Within r2SCAN+rVV10, Bi4O4Se3 (Amm2, #38) is found to have a total spin moment of 0.00 μB per formula unit.